Simulation summary

crystal  symmetry  system  method  theoretical bandgap [eV]  observed
MnAsO4  Cc  -  HSE06  2.84  -
monoclinic CuScSeS  #12  -  HSE06  1.68  -
K2ZrWN4  I-4  -  HSE06  3.51  -
monoclinic Ba$_2$YNpS$_6$  #14  -  HSE06  1.74  -
orthorhombic CF$_4$  #36  pressure: 1 GPa  PBEsol+D3  10.52  -
Cs4Na3LiSe4  I-42m  -  LDA  2.27  -
C7H14AgF3O3S4Si  P21  -  HSE06  4.71  -
rhombohedral SnRhF$_6$  #148  -  BEEF-vdW  0.00  -
rutile SnO$_2$  #136  -  HSE06  2.93  band gap = 3.5 eV (n-type electrode)
rhombohedral KCuCl$_2$  #166  (0001) biaxial strain, ε = +2%  WC  3.34  -
bismuthinite (Bi2S3)  Pnma  on the r2SCAN+rVV10 structure  G₀W₀@PBE  1.84  band gap = 1.3 eV (direct)
hexagonal TiNbIr$_2$SiGe  #187  (2,2) superlattice  N12-SX  0.00  -